Formula  Symmetry  System  Functional  Result
α-MgH2  P42/mnm  +2.25% shear strain between [001] and [100]  GGA-PBEsol  average nearest-neighbor distance 1.925 angstrom; min. Mg–1NN distance 1.925 angstrom; maximum first-shell bond length around magnesium 1.955 angstrom
LaCN2  R-3m  -  r2SCAN+rVV10  magnetization M 0.00 μ_B/atom